According to r2SCAN meta-GGA, HfAuGa (space group P6̄m2, No. 187) (remark: metallic, and in good metals electrons carry most of the heat) has an electronic thermal conductivity from the Wiedemann–Franz law at 300 K of 14 W m⁻¹ K⁻¹, a K/G of 2.06, a longitudinal sound velocity of 4.20 km/s, a transverse elastic wave velocity v_t of 2.28 km/s, an average sound speed v_avg of 2.54 km/s, a Debye temp. of 288 K and a lower limit of lattice thermal conductivity of 0.71 W m⁻¹ K⁻¹. According to r2SCAN meta-GGA, TiCuSn (space group P6₃mc, No. 186) (remark: metallic, and in good metals electrons carry most of the heat) has an electronic thermal conductivity from the Wiedemann–Franz law at 300 K of 16 W m⁻¹ K⁻¹, a K/G of 1.85, a longitudinal sound velocity of 4.85 km/s, a transverse elastic wave velocity v_t of 2.72 km/s, an average sound speed v_avg of 3.02 km/s, a Debye temp. of 352 K and a lower limit of lattice thermal conductivity of 0.87 W m⁻¹ K⁻¹. According to r2SCAN meta-GGA, Ta3W (space group Immm) (remark: metallic, and in good metals electrons carry most of the heat) has an electronic thermal conductivity from the Wiedemann–Franz law at 300 K of 61 W m⁻¹ K⁻¹, a K/G of 2.84, a longitudinal sound velocity of 4.39 km/s, a transverse elastic wave velocity v_t of 2.15 km/s, an average sound speed v_avg of 2.41 km/s, a Debye temp. of 277 K and a lower limit of lattice thermal conductivity of 0.72 W m⁻¹ K⁻¹. According to r2SCAN meta-GGA, ScPdPt2 (space group P4/mmm) (remark: metallic, and in good metals electrons carry most of the heat) has an electronic thermal conductivity from the Wiedemann–Franz law at 300 K of 45 W m⁻¹ K⁻¹, a K/G of 2.39, a longitudinal sound velocity of 4.63 km/s, a transverse elastic wave velocity v_t of 2.40 km/s, an average sound speed v_avg of 2.69 km/s, a Debye temp. of 319 K and a lower limit of lattice thermal conductivity of 0.84 W m⁻¹ K⁻¹.